Simulation summary

| Compound | Symmetry | Case | Functional | Remark | Surface energy γ [J m-2] |
|---|---|---|---|---|---|
| (010)-oriented Nd3Ni2Sn7 surface | Cmmm, no. 65 | a half-occupied layer of NdSn termination above 2 Sn | r²SCAN | - | 0.97 |
| barium iron arsenide (BaFe2As2) | I4/mmm, no. 139 | (101) surface plane, a half-occupied layer of Ba termination above Fe | r²SCAN | - | 0.88 |
| Ti3Au4Al | I4/mmm | (100) surface, 11.0 Å film | PET-OMat-S (machine-learned potential) | - | 1.31 |
| (100)-oriented Ti2Ag surface | I4/mmm, no. 139 | t_film = 7.3 Å | EAM (force field) | - | 1.38 |
| KFe4N4 | I4/m | (310) surface | r²SCAN | - | 1.11 |
| (0001)-oriented Fe5AlS8 surface | R-3m, no. 166 | - | r²SCAN | - | 0.44 |
| Ba4SbBiO | I4mm | (100) surface, 13.0 Å film | MACE-MPA-0 (machine-learned potential) | - | 0.44 |
| NaAu2 | Fd-3m | (100) surface, ending in half a plane of Au over Na | r²SCAN | - | 0.76 |
| (111)-oriented Ba4Be3Si20 surface | Pm-3n, no. 223 | - | r²SCAN | - | 0.91 |
| FeGa2Se4 | P-42m | (001) surface, ending in half a plane of Fe over 2 Se | r²SCAN | - | 0.38 |
| (10-10)-oriented TiTaAl surface | P63/mmc, no. 194 | t_film = 7.9 Å | PET-OMat-S (machine-learned potential) | - | 2.21 |
| (10-11)-oriented BaCu2GeS4 surface | P3121, no. 152 | - | r2SCAN+rVV10 | may be polar | 0.72 |
| (110)-oriented MnGa12 surface | Im-3m, no. 229 | a half-occupied layer of Ga termination above 4 Ga | r²SCAN | - | 0.77 |
| (100)-oriented SrIrGe3 surface | I4mm, no. 107 | t_film = 6.7 Å | r2SCAN+SOC | doubtful: it includes the strain energy of another functional's geometry | 0.94 |
| RbZnH2 | P4/mbm | (201) surface | r2SCAN+rVV10 | - | 0.20 |
| CsZn4As3 | P4/mmm | (102) surface | r²SCAN | - | 0.33 |